Simulation summary

Compound, Space group, Theory, Remark, Result
CeRh2As2, P4/nmm, r2SCAN, -, number of electrons in occupied 5d states per Ce atom 2.2; normalized first moment of the occupied Ce 5d projected density of states about EF -2.82 eV; number of electrons in occupied 4f states per Ce atom 1.2; normalized first moment of the occupied Ce 4f projected density of states about EF -0.51 eV; number of electrons in occupied 4d states per Rh atom 8.3; normalized first moment of the occupied Rh 4d projected density of states about EF -3.01 eV
film of Nb3Rh on InAlP2 (110), -, r2SCAN with HSE06 band edges, this method failed its lab check, electron Schottky barrier 0.81 eV; hole Schottky barrier 1.42 eV